Crystal  Symmetry  Theory  Result
ScGaAl2O6  R3  r2SCAN meta-GGA  unit-cell volume (hexagonal axes) 283.6 Å³; number of formula units Z 3; volume per atom 9.454 Å³
BeCdSe2  Pna2_1  PET-OMat-S (machine-learned potential)  unit-cell volume 363.5 Å³; number of formula units Z 4
K2Te  P4/nmm  r2SCAN meta-GGA  unit-cell volume 251.7 Å³; number of formula units Z 2
Y3Ga3Ir2O12  Ia-3d  r2SCAN meta-GGA  unit-cell volume (Z = 8) 1910 Å³
SrCaNb2O6  P4/mmm  WC  unit-cell volume 128.5 Å³; number of atoms in the cell 10
CaSc5V3  P6_3/mcm  r2SCAN meta-GGA  unit-cell volume 410.0 Å³; number of formula units Z 2; volume per atom 22.78 Å³
Zn3Mg2STe4  R3m  SevenNet-l3i5 (machine-learned potential)  unit-cell volume (hexagonal axes, 30 atoms) 885.9 Å³; volume per atom 29.53 Å³
SrZn2P2  P-3m1  SevenNet-0 (machine-learned potential)  unit-cell volume 104.7 Å³; number of atoms in the cell 5; volume per atom 20.94 Å³